Calculated properties

Formula & Symmetry & Method & Calculated density [g/cm3] & Cohesive energy [eV atom⁻¹] & Density of states at the Fermi level [per eV per atom] \\
\hline
Ce2Co2In & P4/mbm & r2SCAN & 8.46 & 4.16 & 0.98 \\